DFT-r2SCAN predicts that amorphous Zr70Cu30 (remark: a learned potential made the glass) has a specific mass of 6.97 g cm⁻³.

r2SCAN+rVV10 predicts that arsenic-selenium-sulfur glass (13 at.% As, 58 at.% Se and 29 at.% S) (remark: a learned potential made the glass) has a specific mass of 3.61 g cm⁻³.

DFT-r2SCAN gives BaSrCu₂Cr₂As₄ (C222, No. 21) a volumetric mass density of 5.880 g cm⁻³, an average distance from each atom to its closest neighbor of 2.657 angstrom, an a-axis length of 5.789 angstrom, a b-axis length of 12.73 angstrom, a lattice constant c of 5.791 angstrom and a Ba–neighbour distance averaged over the 20 closest atoms of 3.697 angstrom.

DFT-r2SCAN predicts that beta-divanadium nitride (P-31m, No. 162) has a volumetric mass density of 6.21 g cm⁻³, an energy above the convex hull of competing phases of -119 meV per atom, an atomization energy per atom of 5.80 eV/atom and a N(E_F) of 0.51 per eV per atom. Measurements on it find a density of 5.99 g/cm³.

DFT-r2SCAN gives Ba₃SrFe₂Se₉ (P3m1, No. 156) (external pressure of 6 GPa) (remark: not the ground state) a volumetric mass density of 5.870 g cm⁻³, an average distance from each atom to its closest neighbor of 2.593 angstrom, a shortest Ba nearest-neighbour distance of 3.403 angstrom and a relative volume change of -15.72 %.

DFT-PBEsol predicts that BaAg₂VSe₄ (I222, No. 23) has a volumetric mass density of 5.912 g cm⁻³, an average distance from each atom to its closest neighbor of 2.522 angstrom, an a-axis length of 6.737 angstrom, a b-axis length of 7.315 angstrom, a lattice constant c of 8.206 angstrom and a Se–neighbour distance averaged over the 3 closest atoms of 2.589 angstrom.

DFT-r2SCAN predicts that AgNiCoO₄ (Pnma, No. 62) has a volumetric mass density of 6.83 g cm⁻³, an energy above the convex hull of competing phases of 89 meV per atom and an atomization energy per atom of 4.25 eV/atom.

DFT-r2SCAN predicts that B5P3As2 (C2) has a volumetric mass density of 3.970 g cm⁻³, an average distance from each atom to its closest neighbor of 1.981 angstrom, an a-axis length of 10.35 angstrom, a b-axis length of 4.632 angstrom, a lattice constant c of 7.319 angstrom and a ∠(a, c) of the conventional cell of 135.0 °.

r2SCAN+U gives CoTi₄(PO₄)₆ (R-3, No. 148) a volumetric mass density of 3.11 g cm⁻³ and an energy above the convex hull of competing phases of -2 meV per atom.

r2SCAN+D4 predicts that AlAsO3 (R-3) has a volumetric mass density of 4.02 g cm⁻³ and an energy above the convex hull of competing phases of 2 meV per atom.

r2SCAN+rVV10 predicts that amorphous Ti48La32Nb20 oxide (remark: a learned potential made the glass) has a gravimetric density of 4.968 g cm⁻³, an E of 93.268 GPa, a mean coordination of the cations of 6.213, a mean bond length of 2.170 angstrom and a per-atom formation energy of -3.397 eV/atom.

DFT-r2SCAN predicts that TaVC (P3m1, No. 156) has a volumetric mass density of 10.92 g cm⁻³, an energy above the convex hull of competing phases of 58 meV per atom, an atomization energy per atom of 7.32 eV/atom and a N(E_F) of 0.30 per eV per atom.

DFT-r2SCAN predicts that Sr₂FeN₂ (P-1, No. 2) has a volumetric mass density of 4.65 g cm⁻³, an energy above the convex hull of competing phases of 12 meV per atom and an atomization energy per atom of 4.31 eV/atom.

r2SCAN+D4 predicts that rhombohedral germanium(II) selenide has a volumetric mass density of 5.42 g cm⁻³ and an energy above the convex hull of competing phases of 46 meV per atom. When GeSe (orthorhombic, Pnma) is measured, the density is 5.52 g/cm³.

vdW-DF3-opt2 predicts that HgGa2Se2 (R-3m) has a volumetric mass density of 6.11 g cm⁻³ and an energy above the convex hull of competing phases of 29 meV per atom.

DFT-r2SCAN predicts that divanadium trisulfide (P-1, No. 2) has a volumetric mass density of 3.82 g cm⁻³. In experiments on V2S3 (phase not stated), the density is 4.72 g/cm³ (294 K).